Simulation summary

tetragonal InPd2SbZr2 [I-42d, #122], 300 K by r²SCAN => κ_L ∥ a (within one 100 nm grain) 6.7 W/(m·K), lattice contribution to the thermal conductivity along b within one grain of size 100 nm 6.7 W/(m·K), c-axis lattice thermal conductivity of a single 100 nm grain 6.1 W/(m·K)
tetragonal silver orthosilicate [P4_2/n, #86], 300 K by r²SCAN => κ_L ∥ a (within one 100 nm grain) 1.0 W/(m·K), lattice contribution to the thermal conductivity along b within one grain of size 100 nm 1.0 W/(m·K), c-axis lattice thermal conductivity of a single 100 nm grain 0.76 W/(m·K)